When GaAlAsBi in P3m1, #156 is calculated with PBEsol, the unit-cell volume is 216.6 Å³ and the number of formula units Z is 2.